{"compound": "cubic cadmium zinc telluride (Cd3ZnTe4)", "space_group": "P-43m, cubic", "system": "Te antisite on the Zn site (Te_Zn)", "method": "HSE06 hybrid DFT", "E(2+/+) - E_VBM [eV]": 0.24, "E_CBM - E(2+/+) [eV]": 1.47, "E(+/0) - E_VBM [eV]": 0.42, "donor ionization energy (+/0) [eV]": 1.29, "acceptor ionization energy (0/−) [eV]": 1.47, "E_CBM - E(0/−) [eV]": 0.24}
{"compound": "CuPt-ordered Ga2AsP", "system": "As vacancy (V_As)", "method": "DD-RSH-CAM", "remark": "further charges may be stable", "E(2−/3−) - E_VBM [eV]": 1.77, "E_CBM - E(2−/3−) [eV]": 0.15}
{"compound": "triclinic C7H14N2O4", "space_group": "P-1, triclinic", "system": "H vacancy (V_H)", "method": "DD-RSH-CAM", "E(+/0) - E_VBM [eV]": 2.29, "donor ionization energy (+/0) [eV]": 5.95, "acceptor ionization energy (0/−) [eV]": 3.80, "E_CBM - E(0/−) [eV]": 4.44}
{"compound": "tetragonal Bi2NdO4I", "space_group": "P4/mmm, tetragonal", "system": "I antisite on the O site (I_O)", "method": "HSE06 hybrid DFT", "remark": "4f levels left out", "E(+/0) - E_VBM [eV]": 2.04, "donor ionization energy (+/0) [eV]": 0.00}
{"compound": "CuPN2", "space_group": "I-42d", "system": "Cd on Cu's site", "method": "DD-RSH-CAM", "remark": "further charges may be stable", "E(+/0) - E_VBM [eV]": 4.08, "donor ionization energy (+/0) [eV]": 0.05}
{"compound": "BaP8", "space_group": "P-1", "system": "Ba vacancy", "method": "r²SCAN with HSE06 band edges", "remark": "further charges may be stable", "E(−/2−) - E_VBM [eV]": 0.31, "E_CBM - E(−/2−) [eV]": 1.13}
{"compound": "monoclinic magnesium mercury telluride (Mg2HgTe3)", "space_group": "Cc, monoclinic", "system": "Hg vacancy (V_Hg)", "method": "r²SCAN+rVV10 with HSE06 band edges", "remark": "further charges may be stable", "E(−/2−) - E_VBM [eV]": 1.01, "E_CBM - E(−/2−) [eV]": 1.07}
{"compound": "monoclinic lithium nitride (LiN3)", "space_group": "C2/m, monoclinic", "system": "C replacing N (C_N), site 2d at 0 0.5 0.5", "method": "HSE06 hybrid DFT", "remark": "further charges may be stable", "acceptor ionization energy (0/−) [eV]": 1.31, "E_CBM - E(0/−) [eV]": 3.71}
{"compound": "monoclinic indium gallium zinc oxide (InGaZnO4)", "space_group": "P2/m, monoclinic", "system": "N–N defect pair (N_O–N_O), an ordered alloy", "method": "r2SCAN meta-GGA", "remark": "N_O–N_O(+4) can rearrange into a lower defect; N_O–N_O(+4) may not be converged; N_O–N_O(+3) may not be converged", "E(4+/3+) - E_VBM [eV]": 0.37}
{"compound": "orthorhombic potassium bismuth copper sulfide (KBi2CuS4)", "space_group": "Cmc2_1, orthorhombic", "system": "Ba replacing K (Ba_K)", "method": "r²SCAN with HSE06 band edges", "E(+/0) - E_VBM [eV]": 1.50, "donor ionization energy (+/0) [eV]": 0.00}
{"compound": "tetragonal silver indium gallium selenide (Ag2InGaSe4)", "space_group": "I-4, tetragonal", "system": "Mn replacing Ga (Mn_Ga)", "method": "HSE06 hybrid DFT", "acceptor ionization energy (0/−) [eV]": 0.27, "E_CBM - E(0/−) [eV]": 0.92}
{"compound": "rhombohedral CuGePS", "space_group": "R3m, rhombohedral", "system": "F replacing S (F_S)", "method": "r²SCAN with HSE06 band edges", "E(+/−) - E_VBM [eV]": 0.45, "E_CBM - E(+/−) [eV]": 0.19}
{"compound": "4H-SnS2", "space_group": "P6_3mc, hexagonal", "system": "S vacancy (V_S), site 2a at 0 0 0.12", "method": "DD-RSH-CAM", "remark": "further charges may be stable", "E(2+/+) - E_VBM [eV]": 1.49, "E_CBM - E(2+/+) [eV]": 1.04, "E(+/0) - E_VBM [eV]": 1.56, "donor ionization energy (+/0) [eV]": 0.97}
{"compound": "wurtzite GaN", "system": "As–Mn defect pair (As_N–Mn_Ga)", "method": "r2SCAN meta-GGA", "E(2+/+) - E_VBM [eV]": 0.38, "E(+/0) - E_VBM [eV]": 1.00, "acceptor ionization energy (0/−) [eV]": 2.22}
{"compound": "Ba2TiS4", "space_group": "P21/m", "system": "F on S's site, site 4f at -0.01 0.01 0.72", "method": "r²SCAN+rVV10 with HSE06 band edges", "remark": "further charges may be stable", "E(+/0) - E_VBM [eV]": 2.25, "donor ionization energy (+/0) [eV]": 1.05}
{"compound": "Au3SbS3", "space_group": "R3c", "system": "P on S's site", "method": "HSE06 hybrid DFT", "E(+/0) - E_VBM [eV]": 0.30, "donor ionization energy (+/0) [eV]": 1.71, "acceptor ionization energy (0/−) [eV]": 0.97, "E_CBM - E(0/−) [eV]": 1.04}